First-principles data

Within r²SCAN, CuAg2In2 (P-3m1) is found to have a density of 8.583 g/cm³, a mean nearest-neighbor separation of 2.742 Å, a cell parameter a of 4.482 Å, a lattice parameter c of 5.660 Å and a mean bond length between the Ag site and its 11 nearest neighbours of 2.859 Å.
PtSn4 (Ccce) was studied in r²SCAN, where its density equals 9.29 g/cm³, its signed distance to the hull of all other phases (positive above) equals 43 meV per atom, its cohesive energy (E_coh) equals 3.96 eV per atom and its density of states at the Fermi energy equals 0.29 per eV per atom.
amorphous 74HfO2-26TiO2 (mol%) was studied in r2SCAN+rVV10 (remark: a learned potential made the glass), where its density equals 8.187 g/cm³, its modulus of elasticity equals 141.782 GPa, its average cation coordination number equals 6.310, its average bond distance equals 2.070 Å and its energy of formation from the elements equals -3.615 eV per atom.
Within r²SCAN, a-Mo58N33Ti9 (remark: a learned potential made the glass; some cells are partly ordered) is found to have a density of 8.43 g/cm³.